Simulation summary

According to r2SCAN+rVV10, InSbBr4 in #15 has a cell volume V (Z = 4) of 805.9 Å³.
At the PET-MAD-S 1.6 (machine-learned potential) level, Sn2GeSiO8 in #10 shows a cell volume V of 123.3 Å³ and a number of formula units Z of 1.
According to r2SCAN, Pt3Sn2Sb in #63 has a cell volume V (24 atoms) of 490.6 Å³.
At the MACE-MPA-0 (machine-learned potential) level, In in P63/mmc shows a cell volume V (4 atoms) of 109.2 Å³.
According to BLYP, RuCoAl2 in Cmmm has a cell volume V of 105.8 Å³, a number of atoms in the cell of 8 and a volume per atom of 13.22 Å³.
According to r2SCAN+rVV10, Rb2ZrI6 in #128 has a cell volume V of 753.5 Å³, a number of formula units Z of 2 and a volume per atom of 41.86 Å³.
At the rev-vdW-DF2 level, ZnSe in P4/nmm shows a cell volume V of 89.94 Å³ and a number of formula units Z of 2.
At the r2SCAN+rVV10 level, 4H-SnS2 in P63mc shows a cell volume V (6 atoms) of 138.6 Å³ and a volume per atom of 23.10 Å³.